Simulation summary

ZnO(0001) contacted by LaTe was studied in DFT-r2SCAN, where its interfacial energy equals -2.15 J/m^2.
Within DFT-r2SCAN, AlGaN2(000-1) contacted by MoAl5 is found to have an interfacial energy of -2.10 J/m^2.
Within DFT-r2SCAN, β-Ga2O3(-201) contacted by YH2 is found to have an interfacial energy of -3.87 J/m^2.
AlGaN2(10-10) contacted by Pt3Sn was studied in DFT-r2SCAN, where its interfacial energy equals 1.80 J/m^2.
Ga2AsSb(001) contacted by Sr was studied in DFT-r2SCAN, where its interfacial energy equals -2.66 J/m^2.
Within DFT-r2SCAN, AlGaN2(000-1) contacted by TiN is found to have an interfacial energy of 1.18 J/m^2.
Within DFT-r2SCAN, Si(111) contacted by ZrMo2 is found to have an interfacial energy of -0.12 J/m^2.
Within DFT-r2SCAN, O-terminated diamond(111) contacted by Mo3Si is found to have an interfacial energy of -3.69 J/m^2.
Ta on ZnSe(110) was studied in DFT-r2SCAN, where its interfacial energy equals 0.14 J/m^2.
F-terminated diamond(111) contacted by Sc5Si3 was studied in DFT-r2SCAN, where its interfacial energy equals -4.39 J/m^2.
Within DFT-r2SCAN, Si(110) contacted by LaPt2 is found to have an interfacial energy of -0.01 J/m^2.
AlGaN2(10-10) contacted by W5Si3 was studied in DFT-r2SCAN, where its interfacial energy equals 1.95 J/m^2.
Within DFT-r2SCAN, Si(110) contacted by Ir2Si is found to have an interfacial energy of -0.158 J/m^2.
Within DFT-r2SCAN, NiGe on Ga2AsSb(001) is found to have an interfacial energy of 0.978 J/m^2.
GaN(0001) contacted by SrSi was studied in DFT-r2SCAN, where its interfacial energy equals 0.71 J/m^2.
YAg on β-Ga2O3(001) was studied in DFT-r2SCAN, where its interfacial energy equals -4.73 J/m^2.
Within DFT-r2SCAN, Ga2AsSb(001) contacted by PdGe is found to have an interfacial energy of 0.51 J/m^2.
Within DFT-r2SCAN, AlN(000-1) contacted by ScGa is found to have an interfacial energy of 1.64 J/m^2.
Within DFT-r2SCAN, Si(110) contacted by YSi, with Zn segregated at the interface is found to have an interfacial energy of 0.90 J/m^2.
ZrGe on Ge(111) was studied in DFT-r2SCAN, where its interfacial energy equals 0.596 J/m^2.